mBEEF gives W5NbAl2 (P-4m2) a formation energy of -0.1 eV atom⁻¹.
vdW-DF-cx gives Mo2IrCo (P4/mmm) a formation energy of -0.2 eV atom⁻¹.
PET-OMat-S+D3(BJ) (machine-learned potential) predicts that Hg5ZnSTe5 (P3m1) has a formation energy of -0.1 eV atom⁻¹.
MS2 gives MgZrO3 (P4mm) a formation energy of -3.0 eV atom⁻¹.
r²SCAN+U predicts that Zr11VO24 (P1) has a formation energy of -3.7 eV atom⁻¹.
r²SCAN+rVV10 predicts that In2TeSe2 (C2/m) has a formation energy of -0.5 eV atom⁻¹.
rev-vdW-DF2 predicts that 1T-TaTe2 (P-3m1) has a formation energy of -0.3 eV atom⁻¹.
r²SCAN predicts that Sr2Pd4Sb3As (P-4m2) has a formation energy of -0.8 eV atom⁻¹.